DFT results

[HSE06] Hf-Ti-Nb-Sn compound HfTiNbSn (space group P4mm): unit-cell volume = 77.83 Å³, number of atoms in the cell = 4, volume per atom = 19.46 Å³